| Compound | Symmetry | Method | Volume of the conventional unit cell (hexagonal axes, 12 atoms) [Å³] |
|---|---|---|---|
| AgAlS2 | R-3m | PBEsol+U | 231.3 |